Within HISS, trigonal Ga₂ZnPd₂Y(10-10) surface in #164 (11.0 Å thick film) (remark: doubtful: it includes the strain energy of another functional's geometry) is found to have a surface energy of 1.56 J/m2. rhombohedral NiPdF₆ in #148 (magnetic ordering: 90° spiral) was studied in PBEsol, where its mean distance to the nearest neighbour equals 1.933 Å. Fm-3m Au(111) on Pnma YF3(010) was studied in r²SCAN+rVV10 (remark: this method failed a lab check: work of separation), where its work of separation equals 0.382 J/m². Within r2SCAN, hexagonal Ni₃MnGe₂(0001) surface in #194 is found to have a surface energy of 1.29 J/m2.